Task: estimate the r²SCAN+U+rVV10 result for Mn2IBrCl2 (space group R3m).
Answer: electron mass (in the ab plane) 1.2 m_e

Q: What does r²SCAN+rVV10 give for La8NTe3S3 (space group R-3m)?
A: The formation energy is -1.9 eV per atom.

Task: estimate the DFT-r2SCAN result for rhombohedral AgZr₂P₃O₁₂ (space group No. 167).
Answer: field gradient Vzz (Ag) -3.57 ×10²¹ V/m², field gradient's asymmetry (Ag) 0.00, field gradient Vzz (Zr) -0.72 ×10²¹ V/m², field gradient's asymmetry (Zr) 0.00, quadrupole coupling size (Zr) 3.05 MHz and highest NQR line (Zr) 0.916 MHz

Task: estimate the DFT-r2SCAN result for Cs2KCuF6 (space group Fm-3m).
Answer: field gradient Vzz (F) 12.3 ×10²¹ V/m² and field gradient's asymmetry (F) 0.00

Q: What does DFT-r2SCAN give for monoclinic La₂Te₄O₁₁ (space group No. 15)?
A: The shear modulus is 31.2 GPa, the Young's modulus is 77.1 GPa, the Poisson ratio is 0.24, the density is 5.86 g/cm³, the hydrostatic bulk modulus is 44.2 GPa and the universal anisotropy index is 1.1.

Task: estimate the r²SCAN+U+rVV10 result for rhombohedral MnTlNa₂Cl₆ (space group No. 146).
Answer: energy above hull 60 meV/atom, density 3.41 g/cm³ and formation energy with spin-orbit coupling -1.551 eV/atom

Task: estimate the r²SCAN+rVV10 result for β′-As2Te3 (space group P21/m).
Answer: elastic constant (C44) 16.7 GPa, elastic constant (C55) 18.3 GPa, elastic constant (C66) 33.4 GPa, elastic constant (C15) 11.1 GPa, elastic constant (C25) -8.0 GPa and elastic constant (C35) 1.4 GPa

Q: What does DFT-r2SCAN give for orthorhombic AuAgP₄ (space group No. 65)?
A: The states at the Fermi level is 0.24 per eV per atom.